First-principles data

crystal & space group & method & result \\
\hline
Sc$_3$CsTe$_4$ & P6$_3$/mmc & r2SCAN+rVV10 & magnetic moment per formula unit 0.00 μB \\
L10 PtCo & - & DFT (PBEsol) & net magnetic moment 2.17 μB per formula unit \\